We ran r2SCAN+rVV10 on CdGa4Sb4S (space group Cm, #8) and found that its energy of formation is -0.29 eV/atom.
We ran r2SCAN on Y2PtIn (space group P4/mmm, #123) and found that its energy of formation is -0.97 eV/atom.